DFT results

Q: What does r²SCAN with HSE06 band edges give for an interstitial hydrogen atom (H_i) in β-silicon nitride?
A: The (1+/1-) transition level above the valence band is 3.35 eV and the (1+/1-) transition level below the conduction band is 2.42 eV.

Q: What does HSE06 give for gallium on the zirconium site (Ga_Zr) in m-zirconia (remark: further charges may be stable)?
A: The (1+/1-) transition level above the valence band is 1.18 eV and the (1+/1-) transition level below the conduction band is 4.08 eV.

Task: estimate the HSE06 result for an oxygen divacancy (Vac_O–Vac_O) in magnesium oxide (Fm-3m, cubic).
Answer: (4+/3+) transition level above the valence band 1.67 eV, (4+/3+) transition level below the conduction band 4.87 eV, (3+/2+) triple donor level above the valence band 2.34 eV, (3+/2+) triple donor level below the conduction band 4.21 eV, (2+/1+) double donor level above the valence band 3.11 eV and (2+/1+) double donor level below the conduction band 3.43 eV

Q: What does r²SCAN with HSE06 band edges give for Ga vacancy in ZnInGaO4 (R3m) (remark: further charges may be stable)?
A: The (2-/3-) triple acceptor level above the valence band is 2.10 eV and the (2-/3-) triple acceptor level below the conduction band is 0.91 eV.

Task: estimate the r²SCAN+rVV10 with HSE06 band edges result for antisite lanthanum on the germanium sublattice (La_Ge) in TlLaGeSe4 (Pbca, orthorhombic).
Answer: (0/1-) acceptor level above the valence band 0.69 eV and (0/1-) acceptor level below the conduction band 1.30 eV

Task: estimate the r²SCAN with HSE06 band edges result for nitrogen on the oxygen site (N_O) in tetragonal lanthanum oxyfluoride (P4/nmm, tetragonal).
Answer: (0/1-) acceptor level above the valence band 2.19 eV and (0/1-) acceptor level below the conduction band 4.17 eV

Q: What does r²SCAN with HSE06 band edges give for interstitial magnesium (Mg_i) in K2MgH4 (I4/mmm, tetragonal) (remark: further charges may be stable)?
A: The (2+/1+) double donor level above the valence band is 2.86 eV, the (2+/1+) double donor level below the conduction band is 1.65 eV, the (1+/0) donor level above the valence band is 3.23 eV and the (1+/0) donor level below the conduction band is 1.28 eV.

Q: What does DD-RSH-CAM give for interstitial niobium (Nb_i) in monoclinic aluminum niobate?
A: The (2+/1+) double donor level above the valence band is 4.90 eV, the (2+/1+) double donor level below the conduction band is 1.74 eV, the (1+/0) donor level above the valence band is 5.25 eV, the (1+/0) donor level below the conduction band is 1.39 eV, the (0/1-) acceptor level above the valence band is 5.64 eV and the (0/1-) acceptor level below the conduction band is 1.00 eV.

Q: What does HSE06 give for tin on the gallium site (Sn_Ga) in Cu3Ga3SiSe8 (P-4, tetragonal) (2g site at (0, 0.5, 0.74))?
A: The (1+/0) donor level above the valence band is 1.39 eV, the (1+/0) donor level below the conduction band is 0.59 eV, the (0/1-) acceptor level above the valence band is 1.64 eV and the (0/1-) acceptor level below the conduction band is 0.35 eV.

Task: estimate the r²SCAN+rVV10 with HSE06 band edges result for magnesium on the antimony site (Mg_Sb) in orthorhombic antimony trisulfide (4c (0.35, 0.25, 0.97)) (remark: further charges may be stable).
Answer: (1+/1-) transition level above the valence band 0.28 eV and (1+/1-) transition level below the conduction band 1.54 eV

Task: estimate the r²SCAN with HSE06 band edges result for lanthanum on the calcium site (La_Ca) in CaCuP (P6_3/mmc, hexagonal).
Answer: (1+/0) donor level above the valence band 0.24 eV and (1+/0) donor level below the conduction band 0.17 eV

Q: What does r²SCAN with HSE06 band edges give for sulfur on the arsenic site (S_As) in TaRuAs (F-43m, cubic)?
A: The (1+/0) donor level above the valence band is 1.32 eV and the (1+/0) donor level below the conduction band is 0.00 eV.